compound  space group  method  result
Co6HfZr2Si6 (cobalt hafnium zirconium silicide)  C2/m  PBEsol  unit cell volume (Z = 2) 395.0 Å³
InGa3N2As2  P3m1  r2SCAN  unit cell volume 141.9 Å³; number of formula units Z 1; volume per atom 17.74 Å³